Calculations on Au1 Mg1 Zn11 (C2/m) with r2SCAN meta-GGA yield an ε1 at 633 nm of -27 and an imaginary part of the dielectric function at 633 nm of 32.
With HSE06 hybrid DFT, we obtain for Cd incorporated on the Pd sublattice in Co1 Pd1 V2 (P4/mmm) (1 of 8 replaced) a substitution energy of 1.25 eV.